{"formula": "BiMg2VO6", "sg": "Pnma", "xc": "HSE06+D3", "formation energy [eV per atom]": -2.35}
{"formula": "normal spinel Mg2TiO4", "sg": "Fd-3m", "case": "O vacancy", "xc": "DD-RSH-CAM", "transition level above valence band (+2/+1) [eV]": 3.28, "transition level below conduction band (+2/+1) [eV]": 5.03, "transition level above valence band (+1/0) [eV]": 5.49, "transition level below conduction band (+1/0) [eV]": 2.82, "transition level above valence band (0/-1) [eV]": 6.71}
{"formula": "tetragonal WSi2(110) deposited on orthorhombic PdS2(001)", "xc": "r2SCAN+rVV10", "remark": "this method failed a lab check: work of separation", "work of separation [J/m²]": 1.37}
{"formula": "(NO)(PF6)", "sg": "Pa-3, #205", "xc": "r2SCAN+rVV10", "formation energy [eV per atom]": -2.13}
{"formula": "Ba2CmTiO6", "sg": "Fm-3m, #225", "xc": "DFT (r2SCAN)", "site moments (Cm) [μB]": 5.72, "site moments (Ti) [μB]": 0.05, "site moments (O) [μB]": -0.06}
{"formula": "ScPd2Sb", "sg": "Fm-3m", "xc": "DFT (r2SCAN)", "volume [Å³ per atom]": 17.7}
{"formula": "MgCd5As2Cl6", "sg": "P-3m1, #164", "xc": "r2SCAN+rVV10", "energy above hull [meV/atom]": 27, "cohesive energy [eV/atom]": 2.72, "density [g/cm³]": 4.36}
{"formula": "BaSr2NiO4", "sg": "C2/c, #15", "case": "pressure: 5 GPa", "xc": "hybrid DFT (HSE06)", "calculated band gap [eV]": 3.13}